Ti3GaB4 (Pmmm) by DFT-r2SCAN → nearest-neighbour B–B distance 1.74 Å, Ga–B nearest-neighbor distance 2.31 Å, Ti–B nearest-neighbor distance 2.31 Å
TiSn9O20 (C2/m) by DFT-HSE06 → calculated band gap E_g 3.3 eV
Ni2SiO4 (Fd-3m) by PBEsol+U → magnetic moment 0.6 Bohr magnetons per atom
NaAlSbH (P63mc), using the NaAlAsH cell parameters by DFT-PBEsol → wavenumber of the lowest-lying optical phonon at the Brillouin zone centre (negative if imaginary) 58.97 1/cm
CaCu2S2 (P-3m1), copper vacancy defect, optimal growth conditions for forming the defect by r2SCAN with HSE06 band edges → defect formation energy with E_F halfway between the VBM and CBM -0.34 eV
Sc2Ni2Sn (P4/mbm) by PBEsol + SOC → electron-phonon coupling strength 0.40, partial λ of the lowest three phonon branches relative to λ_tot 21 %, critical temperature for superconductivity 0.30 K, superconducting critical temperature T_c (anisotropic calculation) 0.40 K, critical temperature T_c estimated with McMillan's equation 0.35 K, critical temperature T_c estimated with the Allen–Dynes equation 0.36 K
CsSb2F7 (C2/c), positive charge carriers (holes) by r2SCAN + SOC → peak thermoelectric power factor per relaxation time at room temperature 5.4 ×10¹⁰ W/(m K² s), peak thermoelectric power factor per relaxation time at 600 K 8.9 ×10¹⁰ W/(m K² s), peak thermoelectric power factor per relaxation time at 900 K 10 ×10¹⁰ W/(m K² s)
LiSr2AsO (P4/mmm) by SG4 (remark: without LO-TO splitting) → ω_max(Γ) 344 1/cm
NbCoSi (F-43m), +4.5% uniaxial deformation along [111] by DFT-PBEsol → volume 15 A^3/atom
CrN (I41md) by DFT-r2SCAN → Cr–N nearest-neighbor distance 2.04 Å
Ca5SnS6 (C2/m) by DFT-HSE06 → electronic contribution to the dielectric constant 5.32, index of refraction (n) 2.31, optical anisotropy Δn 0.007, normal-incidence reflectivity from ε_∞ 0.156, electronic polarisability 39.8 Å³ per formula unit
Ag2CO3 (P21/m), +1.5% biaxial strain in the (010) plane by Hartree-Fock → calculated smallest direct gap 11.03 eV
TaPt6Cu5 (Cmmm) by DFT-r2SCAN → density of states at the Fermi level 0.33 per eV per atom
B (Pnnm), at 600 K by DFT-r2SCAN → κ_lat (a axis) 22 W/(m·K), phonon thermal conductivity along b 15 W/(m·K), κ_L,c 11 W/(m·K)
Ti6RhSn2 (P-62m) by DFT-r2SCAN → density of states at the Fermi level with spin-orbit coupling 0.84 per eV per atom
Ag12GaAl6 (R-3) by DFT-r2SCAN → width of the energy range where the principal components of Re ε differ in sign 0.00 eV, interband ε_2 averaged over 800–2500 nm 49
TiCu2Au3 (P4/mmm) by DFT-r2SCAN → magnitude of the Ti spin magnetic moment with spin-orbit coupling 0.70 Bohr magnetons, total m_s (with SOC) 0.89 μB per formula unit
Mg2Ge2PSbAs2 (C2) by DFT-HSE06 → enthalpy of formation -0.3 eV atom⁻¹
Ca(ClO2)2 (Ccce), temperature: 300 K by r2SCAN+rVV10 → intragranular κ_lat along the a axis (grain size 100 nm) 4.9 W/(m·K), phonon thermal conductivity in the b direction inside one 100 nm grain 0.94 W/(m·K), c-axis lattice thermal conductivity of a single 100 nm grain 4.1 W/(m·K)
Ca2PdO4 (Pbam) by DFT-r2SCAN → bulk modulus K 126 GPa
Sr2PdCu4Si3 (P-4m2) by DFT-r2SCAN → volume 18 A^3/atom
WNiPd4 (C2/c) by DFT-r2SCAN → volume magnetization μ_0M 0.068 T, degree of spin polarisation at the Fermi energy -16 %
Sc2Pd2In (P4/mbm) by DFT-r2SCAN → density of states at the Fermi level 0.43 per eV per atom
Cs2Mo3As3 (P-6m2) by r2SCAN+rVV10 → calculated band gap E_g 0.0 eV
Ca2Pd4SnSi3 (P-4m2) by DFT-r2SCAN → mean Bader atomic volume of calcium 13.6 Å³, mean Bader atomic volume of palladium 21.8 Å³, mean Bader atomic volume of tin 20.6 Å³, mean Bader atomic volume of silicon 16.9 Å³
Rb2RuBr2Cl4 (I4/mmm) by r2SCAN+rVV10 → electron band mass 3.40 m_0
Nb3Mo3SnGe (R3) by WC → electronic density of states near the Fermi level (within about 0.2 eV) 0.413 states/eV per atom
SrCaSe2 (P4/nmm), lanthanum-on-calcium substitution, optimal growth conditions for forming the defect by r2SCAN+rVV10 with HSE06 band edges (remark: further charges may be stable) → defect formation energy with E_F halfway between the VBM and CBM -0.84 eV
BaCo2Ge2 (I4/mmm), double counting: fixed, bands: r2scan, kelvin: 600, wavelength: 5000 by r2SCAN+DMFT at 600 K with a fixed double counting → calculated paramagnetic-state gap in the dynamical mean-field theory calculation of optical properties 0.0 eV, reflectivity at 5000 nm (DMFT) 87 %, DMFT absorption coefficient at 5000 nm 25.7 per μm, ratio of DMFT to DFT optical spectral weight up to 0.5 eV 95 %, flat-surface solar absorptivity calculated by DMFT 51 %, DMFT luminous transmittance of a 10 nm thick metallic film 31 %
Sm2O2(CN2) (P-3m1), oxygen vacancy defect by r2SCAN with HSE06 band edges (remark: further charges may be stable) → no-phonon line energy for hole trapping by the defect in charge state +1 2.63 eV, lattice relaxation energy for hole capture by the +1 charge state 1.03 eV, mean phonon energy ħω for hole capture at q = +1 47 meV, lower bound on the electron–phonon coupling strength (Huang–Rhys S) for hole capture at defect charge +1 21.8, classical activation barrier to radiationless hole capture at a centre of charge +1 0.62 eV, PL peak position for radiative hole capture by the +1 charge state 1.60 eV
Y4N2Te3 (C2/m) by r2SCAN+rVV10 → convex hull distance ΔE_hull 87 meV per atom, cohesive energy of the solid 5.59 eV atom⁻¹, volumetric mass density 5.44 g/cm3, energy of formation including the spin-orbit interaction -1.752 eV atom⁻¹
BaMg2As2O8 (R-3) by revM06 → calculated band gap E_g 7.8 eV